We ran HSE06 with spin–orbit coupling on conduction electrons in LaInO₃ (P6₃/mmc) and found that its Seebeck coefficient at 300 K (doping 1e+18 per cm³) is -373 μV/K, its Seebeck coefficient at 300 K (doping 1e+19 per cm³) is -185 μV/K and its Seebeck coefficient at 300 K (doping 1e+20 per cm³) is -59 μV/K.
We ran r2SCAN with spin–orbit coupling on hole carriers in Sn₂B₂O₅ (P1) (remark: The holes are so heavy that they may hop rather than move in bands, which the calculation assumes) and found that its Seebeck coefficient at 300 K (doping 1e+18 per cm³) is 723 μV/K, its Seebeck coefficient at 300 K (doping 1e+19 per cm³) is 525 μV/K, its Seebeck coefficient at 300 K (doping 1e+20 per cm³) is 326 μV/K and its Seebeck coefficient at 300 K (doping 1e+21 per cm³) is 124 μV/K.